cubic trilithium bismuthide / r2SCAN / unit cell volume 299.0 Å³ / number of atoms in the cell 16 / volume per atom 18.69 Å³
AlB2-type thorium disilicide / SCAN / unit cell volume (3 atoms) 60.42 Å³
Mn3HgSTe3 (Amm2) / HSE06 (remark: not the ground state) / unit cell volume (16 atoms) 493.8 Å³ / volume per atom 30.86 Å³
La-Zn-Ga compound La2ZnGa2 (C2/m) / PBEsol / unit cell volume (Z = 4) 470.0 Å³ / volume per atom 23.50 Å³
AlGa3PAs3 (Pmm2) / r2SCAN / unit cell volume 177.2 Å³ / number of atoms in the cell 8
Sc2GeO2 (I4/mmm) / MACE-MPA-0 (machine-learned potential) / unit cell volume 160.1 Å³ / number of atoms in the cell 10 / volume per atom 16.01 Å³
calcium lead hafnium oxide (CaPbHf2O6) (P4/mmm) / LDA / unit cell volume (10 atoms) 132.8 Å³
BaCuSb (P63/mmc) / r2SCAN / unit cell volume (Z = 2) 175.4 Å³
Pd-Ga compound Pd2Ga3 (P63/mmc) / r2SCAN / unit cell volume 170.2 Å³ / number of atoms in the cell 10 / volume per atom 17.02 Å³
Zr-Ru-In compound Zr2RuIn (P2/m) / r2SCAN / unit cell volume (4 atoms) 79.76 Å³
beryllium zinc sulfide (BeZn4S5) (R3m) / PET-MAD-S 1.6 (machine-learned potential) / unit cell volume (hexagonal axes, 30 atoms) 556.6 Å³
CsCl-type ruthenium monoaluminide / PBE / unit cell volume (2 atoms) 27.27 Å³
Ta-Pt-Al compound Ta2PtAl3 (R-3m) / r2SCAN+SOC / unit cell volume (hexagonal axes, Z = 3) 277.4 Å³
ZrMn6GaPb5 (P-6m2) / SevenNet-0 (machine-learned potential) (remark: not the ground state) / unit cell volume (Z = 1) 244.4 Å³
In4N2AsSb (Pmm2) / PBEsol / unit cell volume 178.4 Å³ / number of formula units Z 1
Ti-Ta-Cu compound Ti2TaCu3 (P3m1) / EAM (force field) / unit cell volume 90.83 Å³ / number of atoms in the cell 6
SiS2-type beryllium dichloride / rev-vdW-DF2 / unit cell volume 259.6 Å³ / number of atoms in the cell 12
gold gallium telluride (AuGaTe2) (I41/amd) / PBE / unit cell volume (Z = 4) 398.8 Å³ / volume per atom 24.93 Å³
boron monoarsenide (Fmm2) / GFN1-xTB (tight binding) / unit cell volume (8 atoms) 140.7 Å³ / volume per atom 17.59 Å³
yttrium zirconium boride (YZrB4) (Immm) / mBEEF / unit cell volume 132.3 Å³ / number of formula units Z 2 / volume per atom 11.02 Å³
silver cadmium oxide (Ag2CdO4) (Pbcm) / r2SCAN / unit cell volume 354.2 Å³ / number of atoms in the cell 28
Sc2InAuO6 (P-1) / r2SCAN / unit cell volume 117.6 Å³ / number of atoms in the cell 10 / volume per atom 11.76 Å³
Ge4Te3I2 (Cm) / r2SCAN+rVV10 / unit cell volume 538.0 Å³ / number of atoms in the cell 18 / volume per atom 29.89 Å³
Li2Pt3Cu (P63/mmc) / r2SCAN / unit cell volume (12 atoms) 163.7 Å³